Calculated properties

tausonite (SrTiO3), lithium on the strontium site, growth conditions giving the lowest defect formation energy | r2SCAN with HSE06 band edges (remark: The perfect crystal gains by a distortion that a defect or a carrier set off in another calculation, so it is probably unstable at 0 K, and these numbers are for the undistorted form) | formation energy for EF in the middle of the band gap: 1.03 eV